| crystal | symmetry | theory | remark | result |
|---|---|---|---|---|
| BaNS4V3 | Cm | DFT-r2SCAN | - | conventional cell volume (Z = 4) 691.9 Å³; volume per atom 19.22 Å³ |
| Fe5CoPd2N2 | I4/mmm | DFT-r2SCAN | - | conventional cell volume (Z = 2) 226.2 Å³ |
| alpha-MgO4S | - | PET-MAD-S 1.6 (machine-learned potential) | - | conventional cell volume 276.7 Å³; number of atoms in the cell 24; volume per atom 11.53 Å³ |
| NaMn2Mo2O10H3 | C2/m | r2SCAN+rVV10 | - | conventional cell volume (36 atoms) 413.6 Å³ |
| GeS6Sn2 | R-3 | optPBE-vdW | - | conventional cell volume (hexagonal axes, Z = 3) 622.5 Å³; volume per atom 23.06 Å³ |
| BiFS2Sr | P4/nmm | rev-vdW-DF2 | - | conventional cell volume 228.5 Å³; number of formula units Z 2 |
| orthorhombic B2Ru | - | r2SCAN+SOC | - | conventional cell volume 53.78 Å³; number of atoms in the cell 6 |
| GaGeHYb | P3m1 | DFT-r2SCAN | - | conventional cell volume 66.44 Å³; number of atoms in the cell 4 |
| CuMgO7V2 | P2/c | DFT-r2SCAN | - | conventional cell volume 815.1 Å³; number of atoms in the cell 66 |
| Sr3V2O8 | R-3m | r2SCAN+rVV10 | - | conventional cell volume (hexagonal axes, Z = 3) 540.1 Å³; volume per atom 13.85 Å³ |
| AlN4Sc2Y | P1 | PET-OMat-S (machine-learned potential) | - | conventional cell volume 191.0 Å³; number of atoms in the cell 16; volume per atom 11.94 Å³ |
| HNSr2 | P-3m1 | DFT-r2SCAN | - | conventional cell volume (Z = 1) 78.71 Å³ |
| BaFeLaO6Ti | I-4 | MACE-MPA-0 (machine-learned potential) | not the ground state | conventional cell volume 257.4 Å³; number of formula units Z 2 |
| Na4Cl3F | Pm-3m | DFT-PBE | - | conventional cell volume 168.0 Å³; number of atoms in the cell 8; volume per atom 21.00 Å³ |
| jadeite (AlNaO6Si2) | - | DFT-PBEsol | - | conventional cell volume 405.6 Å³; number of atoms in the cell 40 |
| FNa2O2Rh | P-3m1 | SOGGA11 | - | conventional cell volume 72.83 Å³; number of formula units Z 1 |
| In2AlPSb2 | P1 | SCAN+rVV10 | - | conventional cell volume 175.6 Å³; number of atoms in the cell 6; volume per atom 29.26 Å³ |
| PtS4Se2Ta2 | C2/m | HSE06+D3(BJ) | - | conventional cell volume (18 atoms) 339.3 Å³ |
| MgZn3O4 | Pm | rigid-ion Morse (force field) | - | conventional cell volume 93.89 Å³; number of formula units Z 1; volume per atom 11.74 Å³ |
| BaLaNO | R3m | DFT-r2SCAN | - | conventional cell volume (hexagonal axes, Z = 3) 239.4 Å³; volume per atom 19.95 Å³ |
| Br3ClNa2Pd | Amm2 | DFT (LDA) | - | conventional cell volume 342.2 Å³; number of atoms in the cell 14 |
| Pb3SeSn2Te4 | R-3m | TM | - | conventional cell volume (hexagonal axes, 30 atoms) 949.9 Å³ |
| weissbergite (S2SbTl) | - | HSE06+D3 | - | conventional cell volume 405.9 Å³; number of atoms in the cell 16 |
| CuPd2Sn | P4/mmm | DFT-r2SCAN | - | conventional cell volume 61.41 Å³; number of formula units Z 1; volume per atom 15.35 Å³ |
| AsCrNdO | P4/nmm | DFT-r2SCAN | - | conventional cell volume 145.1 Å³; number of formula units Z 2 |
| Cu4OSe | P-43m | vdW-DF3-opt1 | - | conventional cell volume (Z = 1) 102.3 Å³ |
| As3STi2 | P4mm | revTPSS | - | conventional cell volume 98.78 Å³; number of formula units Z 1; volume per atom 16.46 Å³ |
| Ge3N8Sn3 | R3 | revPBE+D3(BJ) | - | conventional cell volume (hexagonal axes) 550.1 Å³; number of formula units Z 3 |
| Cu7Ni | Fm-3m | PET-OMat-S (machine-learned potential) | - | conventional cell volume (Z = 4) 372.0 Å³; volume per atom 11.62 Å³ |
| NaLiSe | F-43m | DFT-PBEsol | - | conventional cell volume (Z = 4) 266.0 Å³ |
| TiCuAl | Cmcm | DFT-r2SCAN | - | conventional cell volume (24 atoms) 346.6 Å³ |
| Ta3W2 | I4/mmm | DFT-PBEsol | - | conventional cell volume (Z = 2) 167.3 Å³ |